Simulation summary

| Crystal | Symmetry | System | Theory | Remark | Result |
|---|---|---|---|---|---|
| gamma-Ca2SiO4 | Pnma | Ca vacancy, site 4a at 0 0 0 | r²SCAN with HSE06 band edges | further charges may be stable | ZPL position for electron capture by a center of charge -1 3.53 eV; reorganisation energy λ for electron capture by a centre of charge -1 1.16 eV; average vibrational quantum for electron capture by a centre of charge -1 70 meV; lower-bound Huang-Rhys factor for capture of an electron by the defect with charge -1 16.6; classical electron capture barrier ΔEb (initial charge -1) 1.20 eV; emission peak energy for radiative electron capture in charge state -1 2.36 eV |
| Cs2C2O4 | P21/c | F on O's site, site 4e at 0.5 0.15 0.77 | r²SCAN with HSE06 band edges | further charges may be stable | ZPL position for electron capture by a center of charge +1 3.28 eV; reorganisation energy λ for electron capture by a centre of charge +1 1.98 eV; emission peak energy for radiative electron capture in charge state +1 1.30 eV; free-to-bound emission linewidth at 300 K (electron capture in charge state +1) 1.05 eV |
| ZrO2 | Pca21 | Cr on Zr's site | HSE06 | - | ZPL position for electron capture by a center of charge 0 3.82 eV; reorganisation energy λ for electron capture by a centre of charge 0 1.38 eV; average vibrational quantum for electron capture by a centre of charge 0 76 meV; lower-bound Huang-Rhys factor for capture of an electron by the defect with charge 0 18.3; classical electron capture barrier ΔEb (initial charge 0) 1.07 eV; emission peak energy for radiative electron capture in charge state 0 2.43 eV |
| monoclinic YSc3Se6 | P21/m, no. 11 | Se_{i} defect | r²SCAN with HSE06 band edges | further charges may be stable | ZPL position for electron capture by a center of charge +2 0.79 eV; reorganisation energy λ for electron capture by a centre of charge +2 0.36 eV; average vibrational quantum for electron capture by a centre of charge +2 17 meV; lower-bound Huang-Rhys factor for capture of an electron by the defect with charge +2 21.1; classical electron capture barrier ΔEb (initial charge +2) 0.12 eV; emission peak energy for radiative electron capture in charge state +2 0.42 eV |
| triclinic BaSb2F12 (barium hexafluoroantimonate) | P-1, no. 2 | O_{F} defect, 2i site at (0.13, 0.46, 0.85) | r²SCAN+rVV10 with HSE06 band edges | further charges may be stable | zero-phonon line energy E_ZPL for capture of a hole by the defect with charge -1 4.26 eV; reorganization energy for hole capture by the q = -1 defect 1.71 eV; mean phonon energy of the q → q + 1 hole-capture transition with q = -1 43 meV; lower bound on the HR factor for hole capture at charge -1 39.4; luminescence band maximum for radiative capture of a hole by the defect with charge -1 2.55 eV |
| Na4HgP2 | R-3m | interstitial Hg | r²SCAN+rVV10 with HSE06 band edges | - | ZPL position for electron capture by a center of charge +2 1.23 eV; reorganisation energy λ for electron capture by a centre of charge +2 0.61 eV; emission peak energy for radiative electron capture in charge state +2 0.62 eV; free-to-bound emission linewidth at 300 K (electron capture in charge state +2) 0.42 eV |
| monoclinic CsGaSe3 | P21/c, no. 14 | Br_{Se} defect, Wyck. 4e, frac. coords [0.5, 0.67, 0.69] | r²SCAN+rVV10 with HSE06 band edges | further charges may be stable | ZPL position for electron capture by a center of charge +1 1.49 eV; classical electron capture barrier ΔEb (initial charge +1) 0.03 eV |
| cubic GaAl3P4 | P-43m, no. 215 | Al_{i} defect | HSE06 | further charges may be stable | ZPL position for electron capture by a center of charge +3 1.23 eV; reorganisation energy λ for electron capture by a centre of charge +3 0.08 eV; emission peak energy for radiative electron capture in charge state +3 1.16 eV; free-to-bound emission linewidth at 300 K (electron capture in charge state +3) 0.15 eV |